Computed values

When Be2SiON2 (I-4m2) is calculated with derived from r²SCAN and from AFQMC on cohesion (with the RPA's size correction), the AFQMC cohesive energy density is 0.76 eV/Å³.